Simulation summary

At the r²SCAN with HSE06 band edges level, S on O's site in alpha-quartz GeO2 [P3121] (in the growth that favours it most) (remark: further charges may be stable) shows a defect formation energy of the +4 charge state for E<sub>F</sub> at the valence band edge of -4.79 eV, a defect formation energy of the +3 charge state for E<sub>F</sub> at the valence band edge of -3.57 eV, a defect formation energy of the +2 charge state for E<sub>F</sub> at the valence band edge of -2.18 eV, a defect formation energy of the +1 charge state for E<sub>F</sub> at the valence band edge of -0.90 eV and a defect formation energy of the 0 charge state for E<sub>F</sub> at the valence band edge of 0.80 eV.

According to r²SCAN with HSE06 band edges, a La dopant on a Ca site in tetragonal CaWO<sub>4</sub> (remark: further charges may be stable) has a zero-phonon energy for hole capture at a centre of charge 0 of 4.46 eV, a lattice relaxation energy for hole capture by the 0 charge state of 0.98 eV, a ⟨ħω⟩ (h⁺ capture, initial q = 0) of 85 meV, a Huang–Rhys factor S (lower bound, hole capture, q = 0) of 11.5, a classical activation barrier to radiationless hole capture at a centre of charge 0 of 3.09 eV and a luminescence band maximum for radiative capture of a hole by the defect with charge 0 of 3.48 eV.

At the r2SCAN level, SrYAg2 [P4/mmm] shows a volumetric mass density of 6.128 g/cm^3, a mean nearest-neighbour (NN) spacing of 3.175 angstrom, an a-axis length of 3.739 angstrom, a c lattice constant of 7.601 angstrom and a mean Y-site bond distance (CN = 8) of 3.083 angstrom.

At the r2SCAN level, Ba2Mg3Ag [R-3m] shows a main component V<sub>zz</sub> of the EFG tensor at Ba of -4.98 ×10²¹ V/m², an EFG asymmetry parameter η at the Ba site of 0.00, a magnitude of the Ba quadrupole coupling constant of 28.4 MHz, a Ba NQR frequency ν<sub>NQR</sub> (highest line) of 14.2 MHz, a main component V<sub>zz</sub> of the EFG tensor at Mg of 0.48 ×10²¹ V/m² and an EFG asymmetry parameter η at the Mg site of 0.61.

At the r2SCAN level, LaAg2Sn [Fm-3m] shows a real part of the relative permittivity at 633 nm of -7.0 and an ε<sub>2</sub> at 633 nm of 17.

According to r²SCAN shifted to the HSE06 gap, orthorhombic LaAsSe<sub>3</sub> [No. 62] has a calculated absorption onset relative to the band gap of 0.48 eV, a direct absorption edge (α = 10 μm⁻¹) of 1.61 eV, a direct absorption coefficient at 589 nm of 29 per μm and an ideal solar conversion efficiency of a 0.5 micron thick PV cell without phonon-assisted absorption of 16.4 %.

At the r²SCAN+rVV10 level, P6/mmm BaAg5(0001) on Fm-3m LaH2(111) shows a work of separation of 1.39 J m⁻², a shortest interatomic distance across the interface of 2.05 angstrom and a Φ(BaAg<sub>5</sub>) − Φ(LaH<sub>2</sub>) of 1.49 eV.

At the r2SCAN level, orthorhombic RhPdPt [No. 59] shows an unscreened intraband plasma energy of 6.36 eV, a smallest principal value of unscreened ħω_p of 5.65 eV, a Q<sub>LSP</sub> (−ε′/ε″) at 633 nm of 1.3, a solar absorptance α<sub>s</sub> (opaque) of 18 %, a visible transmittance T<sub>vis</sub> at a film thickness of 10 nm of 16 % and a spectral width of the indefinite-permittivity range of 0.00 eV.

According to r2SCAN, orthorhombic Co<sub>5</sub>RuGa<sub>6</sub> [No. 65] has a number of 4p electrons per gallium atom in filled states of 2.3 and an occupied Ga 4p band center relative to the Fermi level of -4.62 eV.

At the HSE06 level, rhombohedral Ta<sub>2</sub>MoN<sub>3</sub> [No. 155] (uniaxial strain ε = +1% along [0001]) shows a lowest zone-center optical phonon frequency (negative if imaginary) of 176.9 cm^-1.

At the r2SCAN level, orthorhombic BaNiZn [No. 62] shows a plasma frequency of 2.39 eV, a √⟨v_F²⟩ of 4.00 ×10⁵ m/s, a ρ<sub>0λ</sub> product of 36.9 ×10⁻¹⁶ Ω m², a smallest principal plasma frequency of 1.82 eV, a max. plasma freq. of 3.02 eV and a ρλ along the most favorable axis of 26.6 ×10⁻¹⁶ Ω m².

According to r2SCAN, Mg3HgO4 [Pmn21] has an electron m* (∥ a) of 0.31 m_0, an electron effective mass along c of 0.34 m_0 and an electron mass parallel to the b-axis of 0.37 m_0.